| compound | symmetry | system | theory | remark | result |
|---|---|---|---|---|---|
| CaLaN (calcium lanthanum nitride) | No. 156 | - | r2SCAN+rVV10 | - | mean Bader basin volume V_Bader of Ca 17.4 Å3; mean Bader basin volume V_Bader of La 36.8 Å3; mean Bader basin volume V_Bader of N 18.3 Å3 |
| pyrite-type SiN₂ | - | -2.4% strain applied along the [001] axis | r²SCAN | - | E_strained − E_unstrained 10.62 meV atom⁻¹; σ_uniaxial (tensile > 0) -19.55 GPa |
| a-Si-B-Al-O (cation ratio Si:B:Al = 55:40:5) | - | - | r²SCAN | a learned potential made the glass | static dielectric constant 3.805 |
| Rb₂Cu₂CrS₄ (rubidium copper chromium sulfide) | No. 132 | - | r2SCAN with spin–orbit coupling | - | Cu orbital magnetic moment (spin quantization axis along c) 0.005 μ_B; Cr orbital magnetic moment (spin quantization axis along c) -0.037 μ_B; Cu orbital moment for magnetization along the a axis 0.003 μ_B; Cr orbital moment for magnetization along the a axis -0.024 μ_B |
| strontium metatantalate (SrTa₂O₆) | No. 12 | (010) slab, 7.7-Å-thick slab | r²SCAN | - | surface electron affinity 2.37 eV |
| (01-12)-oriented beta-sodium azide surface | - | top layer N, then NaN | r²SCAN | - | outward shift δz of outer N atoms with respect to mid-slab -0.26 Å |
| SrCa2S3 | P-3m1 | - | r²SCAN | - | energy above the ground-state hull 12 meV atom⁻¹; E_coh per atom 4.92 eV/atom; ρ 2.98 g/cc |
| C₁₀H₃Cl₆NO | No. 4 | - | r2SCAN+rVV10 | - | mean net atomic charge of C from Bader analysis 0.28 e; mean net atomic charge of H from Bader analysis 0.28 e; mean net atomic charge of O from Bader analysis -1.18 e; mean net atomic charge of N from Bader analysis -1.34 e; mean net atomic charge of Cl from Bader analysis -0.19 e |
| Ba2ZnIn4Ga3 | P-4m2 | - | r²SCAN | - | electronic DOS at the Fermi energy 0.29 per eV per atom |
| Er6CoBr10 | P-1 | - | r2SCAN+rVV10 | - | root-mean-square displacement of Er along one axis at 298 K 0.104 Å; root-mean-square displacement of Co along one axis at 298 K 0.090 Å; root-mean-square displacement of Br along one axis at 298 K 0.136 Å |
| Sn₂PSe | No. 166 | - | r²SCAN | - | optical absorption per unit volume of a small spherical particle in water between 400 and 700 nm 8.3 μm²/μm³; optical absorption per unit volume of a small spherical particle in water between 700 and 1350 nm 5.5 μm²/μm³ |
| nickel tantalate (NiTa₂O₆) | No. 60 | - | r2SCAN+U | - | net magnetization 0.22 Bohr magnetons per atom |